Bi(0001) on GaN(11−20) (wurtzite structure)
functional: r2SCAN+rVV10
remark: this method failed its lab check
interface separation energy: 0.59 J m⁻²
effective work of adhesion min(W<sub>sep</sub>, 2γ_metal): 0.59 J m⁻²
equilibrium wetting angle θ<sub>eq</sub>: 27 degrees